DFT results

Formula & Space group & Theory & Remark & Result \\
\hline
Na3Bi2VSe6 & C2/m & r2SCAN+rVV10 & - & magnetisation 0.079 T \\
B$_{6}$Hf$_{2}$Mo & #191 & r²SCAN & - & magnetisation 0.084 T; spin polarisation at Fermi level -2 % \\
Co$_{4}$Mn$_{5}$Ru & #123 & r²SCAN & - & magnetisation 1.91 T; spin polarisation at Fermi level 76 % \\
MnTe$_{4}$V & #10 & r2SCAN+rVV10 & - & magnetisation 0.33 T; spin polarisation at Fermi level 42 % \\
Cr2RhPuO8 & Cmmm & r2SCAN+U & - & magnetisation 0.62 T \\
PuBr3-type AmBr$_{3}$ & - & r2SCAN+rVV10 & - & magnetisation 0.59 T; spin polarisation at Fermi level 100 % \\
La16Ni7VO24F16 & P1 & r2SCAN+U & the magnetic order is undecided & magnetisation 0.01 T; lead of parallel spins over the best other order -40 meV per magnetic atom \\
Co$_{3}$Sc$_{2}$Ta & #65 & r²SCAN & - & magnetisation 0.28 T; spin polarisation at Fermi level 60 % \\